Within DFT-r2SCAN, rhombohedral Li2Ta4O11 (space group R-3c, rhombohedral) (remark: without LO-TO splitting) is found to have a highest Γ-point phonon frequency of 896 cm-1. Within r2SCAN with HSE06 band edges, the TiGe2/InGaAs2 (001) contact (remark: this method failed a lab check: a barrier's change between two contacts on one III–V crystal; this method failed a lab check: a barrier's change between two nitrides or other such compounds on Si or Ge) is found to have a Schottky barrier Φ_p of 0.65 eV. Within DFT-r2SCAN, rhombohedral Ti2V3W2 (space group R-3m, rhombohedral) is found to have a shear modulus of 72.1 GPa, an elastic modulus (E) of 190 GPa, a Poisson's ratio of 0.32, a crystal density of 9.61 g/cm³, an inverse volume compressibility of 175 GPa and a universal anisotropy of 0.01. Within Boltzmann equation in r2SCAN, CuMgHg2GaTe5 (space group C2) (temperature: 300) is found to have an orientation-averaged phonon thermal conductivity at 300 K from r²SCAN Boltzmann transport calculations of 0.66 W/(m·K), a smallest principal value of the lattice thermal conductivity tensor at 300 K from the Boltzmann transport equation with r²SCAN of 0.34 W/(m·K), a r2SCAN Boltzmann-transport lattice thermal conductivity anisotropy (highest/lowest direction) at 300 K of 2.53, a ⟨Γ/ω⟩ (phonon BTE, r2SCAN, 300 K) of 4.77 % and a fraction of the phonon thermal conductivity carried by interband tunneling at 300 K (r2SCAN BTE) of 17.58 %. ScTiCu4Sn2 (space group P4/mmm) was studied in DFT-r2SCAN, where its log-log slope of magnetic moment versus volume equals 5.67 and its inverse volume compressibility equals 116 GPa. Within r2SCAN+rVV10, orthorhombic Ba5In2P6 (space group Pbam, orthorhombic) is found to have a cell volume per atom of 29.9 Å3/atom. CdI2-type GeS2 was studied in DFT-HSE06, where its calculated smallest valence-to-conduction band separation at the same k-point equals 2.00 eV. the cubic CdSe (100)/GaSb (100) interface, lattice match 2 was studied in r2SCAN+rVV10 with dielectric-dependent hybrid r2SCAN band edges (remark: this method missed its lab check), where its CBO (CdSe relative to GaSb) equals -0.17 eV. A zirconium dopant on a dysprosium site in rhombohedral RbDyO2 (space group R-3m, rhombohedral) was studied in r2SCAN with HSE06 band edges (remark: further charges may be stable; 4f levels left out), where its (+1/0) thermodynamic transition level above the valence band edge equals 4.54 eV and its (+1/0) thermodynamic transition level below the conduction band edge equals 0.53 eV. rhombohedral Sc3Hf4TaN8 (space group R-3m, rhombohedral) was studied in DFT-r2SCAN, where its Im ε_inter at ħω = 0.5 eV equals 66, its Im ε_inter at ħω = 0.75 eV equals 72, its Im ε_inter at ħω = 1 eV equals 19, its Im ε_inter at ħω = 1.25 eV equals 8.0, its Im ε_inter at ħω = 1.5 eV equals 4.1 and its Im ε_inter at ħω = 2 eV equals 1.4. Interstitial O in Ca3MgO4 (space group Cmmm) (in the growth that favours it most) was studied in r2SCAN with HSE06 band edges (remark: further charges may be stable), where its formation energy with the Fermi level at midgap equals 1.65 eV. orthorhombic ZrIrCu (space group Cmcm, orthorhombic) was studied in DFT-r2SCAN, where its Zr 4d orbital occupancy per atom equals 3.0, its DOS-weighted average of E − E_F over occupied Zr 4d states equals -2.65 eV, its Ir 5d orbital occupancy per atom equals 8.1, its DOS-weighted average of E − E_F over occupied Ir 5d states equals -2.96 eV, its Cu 3d orbital occupancy per atom equals 9.7 and its DOS-weighted average of E − E_F over occupied Cu 3d states equals -2.94 eV. monoclinic Rb2ZnO2 (space group P21/c, monoclinic) was studied in DFT-r2SCAN, where its electron effective mass in a direction tilted 6 degrees from the a axis equals 0.39 m_e and its electron mass transverse to that direction equals 0.43 m_e. pyrite-type SiN2 was studied in HSE06+BSE, where its E_B of the lowest-lying direct exciton equals 0.344 eV and its refractive index at 589 nm including excitonic effects equals 2.321. Within r2SCAN+rVV10, PbWO4 (101) with a Re (0001) overlayer (remark: this method failed a lab check: a work of adhesion's change between two substrates) is found to have an interfacial cleavage energy of 0.86 J m-2, a min(W_sep, 2γ_metal) of 0.86 J m-2 and an equilibrium wetting angle θ_eq of 137 deg. cubic Ga3Sn (space group Fm-3m, cubic) was studied in DFT-r2SCAN, where its cell volume per atom equals 20.7 Å3/atom. Within r2SCAN + SOC, monoclinic Cu2Ga2Te3S (space group C2, monoclinic) (remark: The undoped crystal's own electrons and holes change the coefficient by 10 μV/K or more up to 10¹⁸ per cm³ at 900 K, and the second set's often at heavier doping and lower temperature too. Those values hang on the gap, and on giving electrons and holes the same relaxation time. r2SCAN usually makes a gap too narrow. HSE06 gives these bands a gap of 1.36 eV) is found to have an intrinsic Seebeck coefficient at 600 K with DOS scattering of -600 uV/K and an intrinsic Seebeck coefficient at 900 K with DOS scattering of -394 uV/K. triclinic CuAgTe4O10 (space group P-1, triclinic) was studied in rVV10, where its lowest zone-centre optic mode frequency (negative when imaginary) equals 58.94 cm-1. In the lab, ZrO2 (monoclinic, P21/c) shows a mean surface energy of 1.9 J/m² (surface enthalpy, derived from experimental data). The (11-1) facet of baddeleyite (ZrO2) was studied in DFT-r2SCAN, where its surface energy σ equals 1.16 J m-2. hexagonal CsScO2 (space group P63/mmc, hexagonal) was studied in QSGW with the vertex, where its fundamental gap from vertex-corrected quasiparticle self-consistent GW equals 5.39 eV and its minimum direct band gap from QSGW with vertex corrections equals 6.01 eV. LuBiO4 (space group P2/c) was studied in AM05, where its calculated band gap equals 0.40 eV. The sulfur interstitial in tetragonal NbPd4Pt4 (space group I4/mmm, tetragonal) was studied in DFT-r2SCAN, where its S–host binding energy for a single guest atom equals -1.61 eV, its volume change on inserting one S atom equals 20.9 Å³ and its net cell magnetic moment change ΔM for one added S atom equals 0.00 Bohr magnetons. Within DFT-HSE06, tetragonal SrRh2B2N (space group I4/mmm, tetragonal) is found to have a C33 of 357.7 GPa, a C44 of 77.24 GPa, a polycrystalline Poisson's ratio ν (Hill average) of 0.329, a polycrystalline P-wave velocity of 6.248 km/s, an isotropic aggregate V_S of 3.156 km/s and a Θ_D (elastic) of 455.1 K. Within rVV10, BiIn2SbTe6 (space group Cm) is found to have a density of states within about 0.2 eV of the Fermi energy of 0.179 states/eV per atom, a G_VRH of 11.04 GPa, a VRH-averaged elastic modulus E of 29.78 GPa and a polycrystalline Poisson's ratio ν (Hill average) of 0.349. Within r2SCAN+rVV10, the polar orthorhombic ZrO2 (110)/PbSe (110) interface is found to have a work of separation (WoS) of 0.80 J m-2, a minimum distance across the interface d_min of 2.34 Å and an interface dipole (ID) of -0.51 eV. Within WC, orthorhombic Co2WSiGe (space group Cmcm, orthorhombic) is found to have an E_form of 0.06 eV/atom. Within DFT-r2SCAN, rhombohedral Rb2AlPu3O12 (space group R-3m, rhombohedral) is found to have an energy above the ground-state hull of 89 meV/atom, a cohesive energy per atom of 5.29 eV/atom, a crystal density of 6.30 g/cm³ and a formation enthalpy with spin-orbit coupling of -2.665 eV/atom. Within r2SCAN+U, monoclinic FeAlO3 (space group P2/c, monoclinic) is found to have a crystal density of 4.66 g/cm³. monoclinic Y2PtCu (space group P21/m, monoclinic) was studied in DFT-r2SCAN, where its Im ε_inter at ħω = 3 eV equals 8.5 and its Im ε_inter at ħω = 5 eV equals 6.9. orthorhombic NiIn5 (space group Pmma, orthorhombic) was studied in DFT-r2SCAN, where its magnetic moment equals 0.00 μB per atom. orthorhombic CaZn2Ti2O7 (space group Imm2, orthorhombic) was studied in DFT-r2SCAN, where its minimum titanium–oxygen bond distance d_min equals 1.80 Å, its minimum zinc–oxygen bond distance d_min equals 1.99 Å and its minimum calcium–oxygen bond distance d_min equals 2.34 Å. Within r2SCAN+rVV10, monoclinic La4N2Te2Se (space group C2/m, monoclinic) is found to have a La 5d orbital occupancy per atom of 1.7, a VBM-referenced center of mass of the occupied La 5d partial DOS of -2.33 eV, a La 4f orbital occupancy per atom of 0.2, a VBM-referenced center of mass of the occupied La 4f partial DOS of -1.25 eV, a N 2p orbital occupancy per atom of 3.8 and a VBM-referenced center of mass of the occupied N 2p partial DOS of -1.45 eV.